Calculated properties

Formula	Symmetry	Theory	Result
tetragonal RbPbCl3	P4/nmm	r2SCAN+rVV10	total magnetic moment 0.00 μB/formula unit
tetragonal ZnIn2GeN4	I-42m	r2SCAN+rVV10	total spin moment per formula unit 0.00 μB
cubic ZnTe	F-43m	r2SCAN+rVV10	net moment 0.00 μB/formula unit
tetragonal LiZnAsS4	I-4	r2SCAN+rVV10	magnetic moment per formula unit 0.00 μB